First-principles data

Calculations on MnSb₂Se₄ in C2/m, #12 with r2SCAN+rVV10 yield a unit-cell volume of 731.4 Å³ and a number of atoms in the cell of 28. Calculations on Al₂CaO₆Zr in R32, #155 with DFT-PBEsol yield a unit cell volume (hexagonal axes) of 294.1 Å³ and a number of formula units Z of 3. Calculations on Ag₂MgSnY₂ in P3m1, #156 with DFT-PBE yield a unit-cell volume of 145.1 Å³ and a number of atoms in the cell of 6. With DFT-r2SCAN, we obtain for Rb2VBr5 in I4mm a cell volume (Z = 2) of 585.2 Å³. Calculations on C₂H₄N₂S₂ in P2₁/c, #14 with r2SCAN+D3(BJ) yield a cell volume of 242.8 Å³ and a number of formula units Z of 2. Calculations on K9Ti5ON9 in Ima2 with r2SCANh yield a cell volume of 1790 Å³ and a number of atoms in the cell of 96. With PET-OMat-S (machine-learned potential), we obtain for Ba5SSe4 in Immm a cell volume V of 732.5 Å³ and a number of atoms in the cell of 20. Calculations on Hg₃S₄Zn in P-43m, #215 with DFT-r2SCAN yield a unit cell volume of 194.5 Å³, a number of formula units Z of 1 and a volume per atom of 24.32 Å³. Calculations on Ba₃O₅Ti in I4/mcm, #140 with DFT-r2SCAN yield a cell volume (Z = 4) of 635.8 Å³ and a volume per atom of 17.66 Å³. Calculations on Ag₂CaGaGe in I4mm, #107 with MS0 yield a unit cell volume of 202.1 Å³, a number of formula units Z of 2 and a volume per atom of 20.21 Å³. With PET-OMAD-S (machine-learned potential), we obtain for Ba2As in I4/mmm a unit-cell volume of 433.3 Å³, a number of formula units Z of 4 and a volume per atom of 36.11 Å³. With r2SCAN+U, we obtain for O₉SrV₄ in P4/n, #85 a cell volume V of 371.8 Å³ and a number of formula units Z of 2. With DFT (LDA), we obtain for Mo₃SSe₆TeV in Pm, #6 a conventional cell volume of 237.5 Å³ and a number of formula units Z of 1. Calculations on Hf₂O₈SiZr in R3m, #160 with DFT-PBE yield a unit cell volume (hexagonal axes, 36 atoms) of 373.2 Å³. With DFT-r2SCAN, we obtain for AlGeV₆ in Pm-3, #200 a unit cell volume of 107.8 Å³ and a number of formula units Z of 1. With DFT-r2SCAN, we obtain for CdPb₆STe₆ in R3m, #160 a cell volume (hexagonal axes) of 1368 Å³ and a number of formula units Z of 3.